Simulation summary

[HSE06 hybrid DFT] orthorhombic Al2Cu2AgNi3 (Pmmm): unit cell volume = 98.41 Å³, number of atoms in the cell = 8, volume per atom = 12.30 Å³
[r2SCAN meta-GGA] In2GeP2 (R3m): unit cell volume (hexagonal axes, 30 atoms) = 759.9 Å³
[DFT (PBE)] monoclinic Cu6Ni (C2/m): unit cell volume = 165.0 Å³, number of atoms in the cell = 14, volume per atom = 11.79 Å³
[PET-MAD-S 1.6+D3(BJ) (machine-learned potential)] chloromagnesite (magnesium dichloride): unit cell volume (hexagonal axes) = 199.2 Å³, number of formula units Z = 3
[vdW-DF] tetragonal Au2MgCa (P4/mmm): unit cell volume (4 atoms) = 87.74 Å³, volume per atom = 21.94 Å³
[r2SCAN meta-GGA] monoclinic AlCa (P21/m): unit cell volume = 215.8 Å³, number of formula units Z = 4
[HSE06 hybrid DFT] tetragonal Zn4CoTi5 (P4/mmm): unit cell volume (10 atoms) = 147.8 Å³, volume per atom = 14.78 Å³
[HSE06 hybrid DFT] Lu2Sc4Al2N (I4/mmm): unit cell volume (18 atoms) = 369.2 Å³, volume per atom = 20.51 Å³
[r2SCAN meta-GGA] orthorhombic ordered Cd0.2Hg0.8S (Imm2): unit cell volume (20 atoms) = 520.4 Å³
[r2SCAN meta-GGA] tetragonal Cu2AgAsTe4 (I-4): unit cell volume = 449.1 Å³, number of atoms in the cell = 16
[r2SCAN meta-GGA] orthorhombic scandium sesquisulfide (Sc2S3) (Immm): unit cell volume = 215.8 Å³, number of atoms in the cell = 10
[DFT (PBEsol)] PdRh4Pt3Ag4 (Cm): unit cell volume (Z = 2) = 358.0 Å³, volume per atom = 14.92 Å³
[BLYP+D3(BJ)] tetragonal Na4H3F (P4/mmm): unit cell volume (Z = 1) = 96.48 Å³
[MACE-MPA-0 (machine-learned potential)] Pb2HfSnO6 (P4mm): unit cell volume (10 atoms) = 144.2 Å³
[r2SCAN meta-GGA] Hf2CoAl3 (P63/mmc): unit cell volume (Z = 2) = 193.3 Å³
[r2SCAN+rVV10] orthorhombic ZrCuFrSe3 (Cmcm): unit cell volume = 649.0 Å³, number of atoms in the cell = 24
[r2SCAN+rVV10] tetragonal InCuAsO5 (P4/nmm): unit cell volume = 204.3 Å³, number of atoms in the cell = 16, volume per atom = 12.77 Å³
[PET-MAD-S 1.6 (machine-learned potential)] trigonal InZnTlCl6 (P312): unit cell volume (9 atoms) = 262.3 Å³
[r2SCAN+rVV10] tetragonal Sn4SbTe5 (I4/m): unit cell volume = 629.0 Å³, number of atoms in the cell = 20
[r2SCAN meta-GGA] monoclinic AuTeI (P21/c): unit cell volume (12 atoms) = 422.6 Å³, volume per atom = 35.22 Å³
[r2SCAN meta-GGA] orthorhombic RuSc3B7 (Cmcm): unit cell volume = 447.5 Å³, number of formula units Z = 4
[r2SCAN meta-GGA] tetragonal Co4Fe3Si (P4/mmm): unit cell volume = 89.84 Å³, number of atoms in the cell = 8
[r2SCAN meta-GGA] trigonal Ru2Co4MnB5 (P-3m1): unit cell volume (Z = 1) = 113.8 Å³
[r2SCAN+D3(BJ)] tetragonal Au4LuLa3O4 (I4mm): unit cell volume (Z = 2) = 464.8 Å³